Calculated properties

compound & symmetry & system & functional & surface energy per unit area [J m-2] \\
\hline
Al2 Ir3 Mn2 & I4/mmm & (001) facet & DFT-r2SCAN & 1.40 \\